Computed values

- Ba₂TiOS₃ [Immm]: DFT-r2SCAN (remark: doubtful) direction-averaged optical dielectric constant 7.153, direction-averaged n(0) 2.674
- B-Ta₂O₅ [C2/c], Mg interstitial: DD-RSH-CAM (remark: further charges may be stable) E(+2/+1) - E_VBM 4.99 eV, E_CBM - E(+2/+1) 0.71 eV
- AgHfO(PO₄) [C2/c]: DFT-r2SCAN n-type DOS effective mass 0.54 m_e, conduction-band effective DOS at 300 K 9.9e+18 cm⁻³, energy distance from the lowest conduction band to the next 0.91 eV, hole effective mass m_h* 9.9 m_e, valence band DOS mass 9.5 m_e, N_v at 300 K 7.4e+20 cm⁻³
- BaAuSi [P213]: DFT-r2SCAN net spin moment 0.00 μB/atom